Calculated properties

[r2SCAN] Cs2KMoBrF5 [I4mm]: volume of the unit cell = 474.0 Å³, number of formula units Z = 2, volume per atom = 23.70 Å³
[r2SCAN+rVV10] trigonal Cr2MnO8 [P-3]: volume of the conventional unit cell (11 atoms) = 141.5 Å³
[PBEsol] FeCo3B4 [Cmc21]: conventional cell volume (Z = 4) = 241.9 Å³
[r2SCAN] orthorhombic GaN2Sc [Pnma]: unit cell volume = 181.8 Å³, number of formula units Z = 4
[PBE] Ga2PSb [Pmn21]: cell volume = 200.7 Å³, number of atoms in the cell = 8
[PBEsol] tetragonal IrPd3Si4Zr2 [P-4m2]: conventional cell volume (10 atoms) = 156.4 Å³
[r2SCAN] monoclinic O4RuSi [C2]: unit-cell volume = 1799 Å³, number of formula units Z = 26
[PET-MAD-S 1.6 (machine-learned potential)] orthorhombic ordered MgS0.6Te0.4 [Imm2]: volume of the conventional unit cell (20 atoms) = 531.2 Å³
[MACE-MPA-0 (machine-learned potential)] tetragonal CoFe14Pt [I4/mmm]: cell volume V = 389.4 Å³, number of atoms in the cell = 32, volume per atom = 12.17 Å³
[PET-OMAD-S (machine-learned potential)] tetragonal ordered Ba0.5Ca0.5Te [P4/mmm]: volume of the unit cell = 148.8 Å³, number of atoms in the cell = 4, volume per atom = 37.21 Å³
[optPBE-vdW] hexagonal GeLaNi [P-6m2]: unit-cell volume (3 atoms) = 64.87 Å³
[r2SCAN] tetragonal CrCu2O5 [I4_1/a]: volume of the unit cell (32 atoms) = 364.8 Å³
[vdW-DF-cx] trigonal InMg2Y3 [P-3m1]: volume of the unit cell = 157.9 Å³, number of atoms in the cell = 6, volume per atom = 26.32 Å³
[r2SCAN] HfTiO4 [P-4m2]: unit cell volume (6 atoms) = 62.36 Å³
[r2SCAN] orthorhombic CuNiPtS4 [Imma]: unit cell volume = 468.4 Å³, number of formula units Z = 4
[PET-OMat-S (machine-learned potential)] BaCa5As6 [Amm2]: volume of the conventional unit cell = 685.9 Å³, number of atoms in the cell = 24, volume per atom = 28.58 Å³